Simulation summary

r²SCAN+rVV10 gives C₁₀H₂F₄O₂S (space group P1̄, No. 2) an E_hull of 395 meV per atom, an atomisation energy per atom of 5.40 eV/atom and a calculated density of 2.03 g/cm3.
r²SCAN+rVV10 predicts that RbK2Bi (space group P-6m2) has an E_hull of 22 meV per atom, an atomisation energy per atom of 1.80 eV/atom, a calculated density of 3.36 g/cm3 and a ΔEf with SOC of -0.493 eV/atom.
r²SCAN predicts that CuAg₃Na₃F₈ (space group C2/m, No. 12) has an E_hull of 30 meV per atom, an atomisation energy per atom of 3.52 eV/atom and a calculated density of 4.80 g/cm3.
r²SCAN gives SnSrLi₂S₄ (space group I4̄2m, No. 121) an E_hull of 0.0 meV per atom, an atomisation energy per atom of 3.93 eV/atom, a calculated density of 3.23 g/cm3 and a ΔEf with SOC of -1.425 eV/atom. Measurements on it find a density of 3.296 g/cm³ (tetragonal, calculated from X-ray cell).
r²SCAN+rVV10 gives SrCaSe2 (space group P4/mmm) an E_hull of 28 meV per atom, an atomisation energy per atom of 4.72 eV/atom and a calculated density of 4.20 g/cm3.
r²SCAN+rVV10 gives EuRbFr₂Cl₆ (space group R3̄m, No. 166) an E_hull of 32 meV per atom, a calculated density of 3.92 g/cm3 and a ΔEf with SOC of -2.343 eV/atom.
r²SCAN+rVV10 gives diselenium pentoxide (Se₂O₅) (space group P2₁/c, No. 14) an E_hull of 80 meV per atom, an atomisation energy per atom of 3.38 eV/atom and a calculated density of 3.72 g/cm3.
r²SCAN gives Li₂Ag₄P₆O₁₈·2H₂O (space group P1̄, No. 2) an E_hull of 15 meV per atom, an atomisation energy per atom of 4.61 eV/atom and a calculated density of 3.68 g/cm3.
r²SCAN+rVV10 gives zinc aluminum selenide (ZnAl₂Se₄) (space group Pm, No. 6) an E_hull of 53 meV per atom, an atomisation energy per atom of 3.78 eV/atom and a calculated density of 4.32 g/cm3. Experimentally, ZnAl2Se4 (chalcopyrite type, I-4) has a density of 4.37 g/cm³.
r²SCAN predicts that EuNaAs₂O₇ (space group C2, No. 5) has an E_hull of 27 meV per atom, an atomisation energy per atom of 4.60 eV/atom and a calculated density of 4.43 g/cm3.
r²SCAN+rVV10 gives C32H28N4NiO8 (space group P-1) an E_hull of 162 meV per atom, an atomisation energy per atom of 5.19 eV/atom and a calculated density of 1.54 g/cm3.
r²SCAN gives PrPmV2O8 (space group I-4m2) (remark: 4f levels left out) an E_hull of 2 meV per atom and a calculated density of 4.90 g/cm3.
r²SCAN+U+rVV10 predicts that MnAgLiI₄ (space group I4̄, No. 82) has an E_hull of 33 meV per atom, a calculated density of 4.52 g/cm3 and a ΔEf with SOC of -0.781 eV/atom.
r²SCAN+U predicts that Ti3V5O16 (space group Cm) has an E_hull of 124 meV per atom and a calculated density of 4.14 g/cm3.
r²SCAN+rVV10 gives GdLaO₂Br₂ (space group P4mm, No. 99) an E_hull of 18 meV per atom, an atomisation energy per atom of 6.12 eV/atom and a calculated density of 6.55 g/cm3.
r²SCAN predicts that Hg₂RaF₈ (space group I422, No. 97) has an E_hull of 22 meV per atom, an atomisation energy per atom of 2.89 eV/atom, a calculated density of 6.21 g/cm3 and a ΔEf with SOC of -2.046 eV/atom.
r²SCAN predicts that lanthanum fluoride (LaF₃) (space group Pmmn, No. 59) has an E_hull of 95 meV per atom, an atomisation energy per atom of 6.06 eV/atom and a calculated density of 6.42 g/cm3. Measurements on LaF3 (P-3c1) find a cohesive energy of 6.13 eV per atom (heats of formation) and a density of 5.9 g/cm³ (293 K).
r²SCAN+rVV10 gives Rb₆HBr₃F₂ (space group C2/m, No. 12) an E_hull of 46 meV per atom, an atomisation energy per atom of 3.09 eV/atom and a calculated density of 3.58 g/cm3.
r²SCAN+rVV10 predicts that C₁₂H₈Cl₂CoN₄ (space group Fdd2, No. 43) has an E_hull of 281 meV per atom, an atomisation energy per atom of 5.15 eV/atom and a calculated density of 1.81 g/cm3.
r²SCAN+U predicts that TiLiO₂ (space group Fddd, No. 70) has an E_hull of 7 meV per atom and a calculated density of 3.95 g/cm3. In the lab, TiLiO2 (Fm-3m) shows a density of 3.8 g/cm³ (powder, cubic, disordered Li and Ti).
r²SCAN+rVV10 gives C₁₈H₉Cl₃FeI₂ (space group P1̄, No. 2) an E_hull of 361 meV per atom, an atomisation energy per atom of 5.07 eV/atom, a calculated density of 2.40 g/cm3 and a ΔEf with SOC of 0.134 eV/atom.
r²SCAN predicts that RaYb2F8 (space group C2/m) (remark: One compound that might be among its lowest competing phases, Ra4Yb3F17 (structure by analogy, space group P1, with 48 atoms in its primitive cell), went uncalculated, so the energy above the hull may be too low) has an E_hull of 0.0 meV per atom.
r²SCAN gives AgGaSeS (space group I212121) an E_hull of 4 meV per atom, an atomisation energy per atom of 3.38 eV/atom and a calculated density of 5.19 g/cm3.
r²SCAN+U gives olivine-type MnCaGeO₄ an E_hull of 0.0 meV per atom and a calculated density of 4.08 g/cm3.
r²SCAN+rVV10 gives NpAg₂KBr₈ (space group P1̄, No. 2) an E_hull of 42 meV per atom, an atomisation energy per atom of 3.14 eV/atom, a calculated density of 4.91 g/cm3 and a ΔEf with SOC of -1.136 eV/atom.
r²SCAN predicts that Rb₃SeO₄F (space group P4̄3m, No. 215) has an E_hull of 22 meV per atom, an atomisation energy per atom of 3.71 eV/atom and a calculated density of 3.64 g/cm3.
r²SCAN+rVV10 gives GaBiSr₂Se₅ (space group Cmc2₁, No. 36) an E_hull of 1 meV per atom, an atomisation energy per atom of 3.95 eV/atom, a calculated density of 5.75 g/cm3 and a ΔEf with SOC of -1.367 eV/atom.
r²SCAN+rVV10 predicts that BiLaSe₃ (space group P2₁/m, No. 11) has an E_hull of 43 meV per atom, an atomisation energy per atom of 4.33 eV/atom, a calculated density of 6.64 g/cm3 and a ΔEf with SOC of -1.297 eV/atom.
r²SCAN gives Nb4O5 (space group P42/nmc) an E_hull of 14 meV per atom, an atomisation energy per atom of 6.85 eV/atom and a calculated density of 7.02 g/cm3.
r²SCAN+rVV10 predicts that C₁₀H₆N₂O₄S (space group P1̄, No. 2) has an E_hull of 351 meV per atom, an atomisation energy per atom of 5.20 eV/atom and a calculated density of 1.75 g/cm3.
r²SCAN+U predicts that GaTiF6 (space group P-1) has an E_hull of 0.0 meV per atom and a calculated density of 3.84 g/cm3.
r²SCAN+U predicts that MoSnKF₆ (space group P3, No. 143) has an E_hull of 30 meV per atom, a calculated density of 4.37 g/cm3 and a ΔEf with SOC of -2.726 eV/atom.